Calculated properties

1. C4H4ClN3 in #14: r2SCAN+rVV10 ΔHf -0.02 eV per atom
2. Ta3WB4 in #8: GGA-PBEsol ΔHf -0.77 eV per atom
3. SrMg3Ga in #11: r²SCAN ΔHf -0.21 eV per atom
4. Rb2MnPdBr6 in #225: r2SCAN+U+rVV10 ΔHf -1.28 eV per atom
5. In2Ga3NSb4 in #160: MACE-MPA-0 (machine-learned potential) ΔHf 0.10 eV per atom
6. Na6Ag7 in #166: r²SCAN ΔHf -0.04 eV per atom
7. Hf2V3P2 in #12: r²SCAN ΔHf -0.92 eV per atom
8. RbKAg2Po2 in #164: r2SCAN+rVV10 ΔHf -0.59 eV per atom
9. Li2TlHgF8 in #119: r²SCAN ΔHf -2.12 eV per atom
10. Y6TeSe3S2 in #12: r²SCAN ΔHf -1.99 eV per atom
11. Sc4Pd15Bi in #123: r²SCAN ΔHf -0.75 eV per atom
12. SrHF in #129: SevenNet-l3i5 (machine-learned potential) ΔHf -2.21 eV per atom
13. Cd2Ga2O5 in #160: r2SCAN+D3(BJ) ΔHf -1.58 eV per atom
14. CuMg3O4 in Cmmm: r2SCAN+U ΔHf -2.44 eV per atom
15. SnGeAs in #166: r2SCAN+rVV10 ΔHf -0.02 eV per atom
16. MgSn3Se4 in R-3m: r2SCAN+rVV10 ΔHf -0.65 eV per atom